First-principles data

| Compound | Theory | Remark | Result |
|---|---|---|---|
| YPtSb(100)/TeO2(101) junction | r2SCAN+rVV10 | - | work per unit area to separate the interface into two free surfaces 1.20 J m⁻²; smallest cross-interface atomic separation 2.10 Å; interfacial dipole energy -0.20 eV |
| Pm-3m FeRh(100) on I41/amd YSi2(001) | r2SCAN+rVV10 | - | work per unit area to separate the interface into two free surfaces 4.20 J m⁻²; smallest cross-interface atomic separation 2.25 Å; work function of FeRh minus that of YSi2 -0.36 eV |
| MoSi2(110)/Ba3SnO(111) junction | r2SCAN+rVV10 | - | work per unit area to separate the interface into two free surfaces 1.76 J m⁻²; smallest cross-interface atomic separation 2.91 Å; work function of MoSi2 minus that of Ba3SnO 1.56 eV |
| rhombohedral GeTe(11-20)/InAs(110) junction | r2SCAN+rVV10 | - | work per unit area to separate the interface into two free surfaces 0.826 J m⁻²; smallest cross-interface atomic separation 2.67 Å; interfacial dipole energy 0.249 eV |
| Y5Si3(0001)/KNdS2(0001) junction | r2SCAN+rVV10 | this method failed a lab check: work of separation | work per unit area to separate the interface into two free surfaces 1.15 J m⁻² |
| ZnO(11-20)/LaNbO4(010) junction | r2SCAN+rVV10 | - | work per unit area to separate the interface into two free surfaces 1.52 J m⁻²; smallest cross-interface atomic separation 2.00 Å; interfacial dipole energy 0.680 eV |
| CdGeAs2(100)/Rb2PbCl6(111) junction | r2SCAN+rVV10 | - | work per unit area to separate the interface into two free surfaces 0.750 J m⁻²; smallest cross-interface atomic separation 2.21 Å; interfacial dipole energy -1.35 eV |
| LiNbO2(0001)/TiO2(110) (P42/mnm) junction | r2SCAN+rVV10 | - | work per unit area to separate the interface into two free surfaces 1.08 J m⁻²; smallest cross-interface atomic separation 1.91 Å; interfacial dipole energy -3.37 eV |
| Nb5Se4(110)/LaMg(100) junction, fit 2 | r2SCAN+rVV10 | - | work per unit area to separate the interface into two free surfaces 1.68 J m⁻²; smallest cross-interface atomic separation 2.88 Å; work function of Nb5Se4 minus that of LaMg 1.21 eV |
| NdTe(100)/BaGeF6(10-10) junction | r2SCAN+rVV10 | this method failed a lab check: work of separation | work per unit area to separate the interface into two free surfaces 0.28 J m⁻² |
| Fm-3m HfN(100) on R-3m CuInO2(01-12) | r2SCAN+rVV10 | this method failed a lab check: work of separation | work per unit area to separate the interface into two free surfaces 2.14 J m⁻² |
| P63/mmc Co(0001) on P4/mmm BaNb7O9(001) | r2SCAN+rVV10 | - | work per unit area to separate the interface into two free surfaces 1.38 J m⁻²; smallest cross-interface atomic separation 2.70 Å; work function of Co minus that of BaNb7O9 2.05 eV |
| Rh(111) on ZrO2(−111) (baddeleyite structure) | r2SCAN+rVV10 | this method failed a lab check: a work of adhesion's change between two substrates | reversible work per unit area to separate the interface into two free surfaces 1.46 J m⁻²; min(W_sep, 2γ_metal) 1.46 J m⁻²; Young contact angle θY 117 degrees |
| TiIr3(110)/CdF2(110) junction | r2SCAN+rVV10 | this method failed a lab check: work of separation | work per unit area to separate the interface into two free surfaces 2.08 J m⁻² |
| F-43m BeS(110) on I4/mmm Bi2O2Se(103) | r2SCAN+rVV10 | - | work per unit area to separate the interface into two free surfaces 0.63 J m⁻²; smallest cross-interface atomic separation 1.55 Å; interfacial dipole energy 1.24 eV |
| Fm-3m ScSe(100) on Pnma Sb2Se3(100), fit 2 | r2SCAN+rVV10 | this method failed a lab check: work of separation | work per unit area to separate the interface into two free surfaces 0.529 J m⁻² |